Formula	Space group	System	Method	Remark	Energy of the cheapest swap of two unlike atoms [eV]
rhombohedral Ga4Co5Fe	R-3m, rhombohedral	elements: metals	DFT-r2SCAN	-	0.29
Zr3Al4C6	R-3m	-	DFT-r2SCAN	-	3.11
Gd3In5	Cmcm	-	DFT-r2SCAN	-	1.28
wurtzite InAs	-	elements: metals	DFT-r2SCAN	-	2.70
rhombohedral Zn4Li13N7	R3m, rhombohedral	-	DFT-r2SCAN	-	-0.36
cubic OsTeS	P213, cubic	elements: metals	DFT-r2SCAN	-	4.40
Tl5Ag4Te4	I4/m	-	DFT-r2SCAN	-	0.74
tetragonal GaTlTe2	I4/mcm, tetragonal	elements: metals	r2SCAN+rVV10	-	1.68
cubic SnPtTe	P213, cubic	-	DFT-r2SCAN	-	0.57
orthorhombic BiAuRb2	Cmcm, orthorhombic	elements: metals	r2SCAN+rVV10	-	0.97
monoclinic Cu2Nd4O7	C2/m, monoclinic	-	DFT-r2SCAN	-	2.66
trigonal Rh7La8	P-3m1, trigonal	elements: metals	DFT-r2SCAN	another defect is cheaper	5.31
orthorhombic Rh2Si	Pnma, orthorhombic	-	DFT-r2SCAN	-	3.23